Crystal & Space group & Theory & Mass that the first step gives off as H2 [%] \\
\hline
LiCaLaH6 & P3 & r2SCAN meta-GGA & 0.39 \\